r2SCAN meta-GGA predicts that vanadium digermanide (VGe2) [P6_222] has a cell volume V of 130.1 Å³ and a number of formula units Z of 3.
OFR2 predicts that CoBe4 [I4/m] has a volume of the conventional unit cell of 81.40 Å³ and a number of formula units Z of 2.